DFT results

## VMo3Se8 (P-6m2), at 300 K
r2SCAN+rVV10 results
phonon thermal conductivity: 29 W/(m K)
lattice thermal conductivity without isotope scattering: 31 W/(m K)
lattice thermal conductivity of a polycrystal with 100 nm grains: 14 W/(m K)
phonon thermal diffusivity D_ph: 16 mm²/s
C_V: 1.84 MJ/(m³ K)
anharmonic phonon linewidth as a percentage of phonon frequency (weighted by heat capacity): 0.44

## CuAlGeS4 (I-4), at 600 K
r2SCAN results
lattice thermal conductivity along the a axis: 4.0 W/(m K)
κ_L along b: 4.0 W/(m K)
κ_L along c: 4.2 W/(m K)

## FrLiPo (P4/nmm), at 300 K
r2SCAN+rVV10 results
lattice thermal conductivity along the a axis: 1.0 W/(m K)
κ_L along b: 1.0 W/(m K)
κ_L along c: 0.49 W/(m K)

## Ca3Y2Si3O12 (Ia-3d), at 600 K
r2SCAN results
phonon thermal conductivity: 1.9 W/(m K)
lattice thermal conductivity without isotope scattering: 1.9 W/(m K)
lattice thermal conductivity of a polycrystal with 100 nm grains: 1.8 W/(m K)
phonon thermal diffusivity D_ph: 0.62 mm²/s
C_V: 3.02 MJ/(m³ K)
anharmonic phonon linewidth as a percentage of phonon frequency (weighted by heat capacity): 3.9

## Rb2PtC2 (P-3m1), at 300 K
r2SCAN results
lattice thermal conductivity along the a axis: 1.4 W/(m K)
κ_L along b: 1.4 W/(m K)
κ_L along c: 17 W/(m K)

## AgCuHgSiS4 (I-4), at 300 K
r2SCAN results
lattice thermal conductivity along the a axis: 0.88 W/(m K)
κ_L along b: 0.88 W/(m K)
κ_L along c: 0.51 W/(m K)

## ordered Mg0.25Cd0.75O (Cmmm), at 300 K
r2SCAN results
phonon thermal conductivity: 5.4 W/(m K)
lattice thermal conductivity without isotope scattering: 5.4 W/(m K)
lattice thermal conductivity of a polycrystal with 100 nm grains: 3.2 W/(m K)
phonon thermal diffusivity D_ph: 1.8 mm²/s
C_V: 2.94 MJ/(m³ K)
anharmonic phonon linewidth as a percentage of phonon frequency (weighted by heat capacity): 5.3

## Sr3Cr(BO3)3 (R-3), at 300 K
r2SCAN+U results
lattice thermal conductivity along the a axis: 2.8 W/(m K)
κ_L along b: 2.8 W/(m K)
κ_L along c: 3.9 W/(m K)

## GeP2Se6 (R3), at 600 K
r2SCAN+rVV10 results
phonon thermal conductivity: 1.3 W/(m K)
lattice thermal conductivity without isotope scattering: 1.4 W/(m K)
lattice thermal conductivity of a polycrystal with 100 nm grains: 1.0 W/(m K)
phonon thermal diffusivity D_ph: 0.83 mm²/s
C_V: 1.63 MJ/(m³ K)
anharmonic phonon linewidth as a percentage of phonon frequency (weighted by heat capacity): 3.9

## HgGa4As4S (R3m), at 600 K
r2SCAN results
lattice thermal conductivity along the a axis: 3.6 W/(m K)
κ_L along b: 3.6 W/(m K)
κ_L along c: 0.78 W/(m K)

## SnVO4 (Cmmm), at 600 K
r2SCAN+U results
phonon thermal conductivity: 10 W/(m K)
lattice thermal conductivity without isotope scattering: 10 W/(m K)
lattice thermal conductivity of a polycrystal with 100 nm grains: 7.9 W/(m K)
phonon thermal diffusivity D_ph: 2.9 mm²/s
C_V: 3.47 MJ/(m³ K)
anharmonic phonon linewidth as a percentage of phonon frequency (weighted by heat capacity): 3.9

## AuF (Pnma), at 600 K
r2SCAN+rVV10 results
lattice thermal conductivity along the a axis: 1.3 W/(m K)
κ_L along b: 9.6 W/(m K)
κ_L along c: 0.93 W/(m K)

## CeSe2Br2 (C2/m), at 300 K
r2SCAN+rVV10 results
lattice thermal conductivity along the a axis: 0.80 W/(m K)
κ_L along b: 1.1 W/(m K)
κ_L along c: 0.53 W/(m K)

## CrZrSnO6 (P42nm), at 600 K
r2SCAN+U results
lattice thermal conductivity along the a axis: 4.7 W/(m K)
κ_L along b: 4.7 W/(m K)
κ_L along c: 3.9 W/(m K)

## LaScTe3 (Pnma), at 300 K
r2SCAN+rVV10 results
phonon thermal conductivity: 1.2 W/(m K)
lattice thermal conductivity without isotope scattering: 1.2 W/(m K)
lattice thermal conductivity of a polycrystal with 100 nm grains: 0.94 W/(m K)
phonon thermal diffusivity D_ph: 0.93 mm²/s
C_V: 1.27 MJ/(m³ K)
anharmonic phonon linewidth as a percentage of phonon frequency (weighted by heat capacity): 2.0

## BaCu3O4 (Cmmm), at 600 K
r2SCAN results
phonon thermal conductivity: 2.8 W/(m K)
lattice thermal conductivity without isotope scattering: 2.9 W/(m K)
lattice thermal conductivity of a polycrystal with 100 nm grains: 2.5 W/(m K)
phonon thermal diffusivity D_ph: 1.1 mm²/s
C_V: 2.63 MJ/(m³ K)
anharmonic phonon linewidth as a percentage of phonon frequency (weighted by heat capacity): 6.3